Q: What does DFT-r2SCAN give for NiAs-type PtSn (space group P6_3/mmc) (+0.8% equibiaxial strain in (11-20)) (remark: without LO-TO splitting)?
A: The highest zone-center phonon is 179 cm⁻¹.